Simulation summary

When Ag2TiSeTe2 (Cmc21) is calculated with PBEsol (remark: doubtful: the gap is so narrow that the bands may be crossed or inverted), the calculated direct gap E_g,dir is 0.291 eV.